| formula | symmetry | functional | result |
|---|---|---|---|
| 2H-tungsten diselenide | - | rev-vdW-DF2 | conventional cell volume 123.7 Å³; number of atoms in the cell 6 |
| trigonal InAlAs2 | P-3m1 | GGA-PBEsol | conventional cell volume 81.90 Å³; number of formula units Z 1; volume per atom 20.48 Å³ |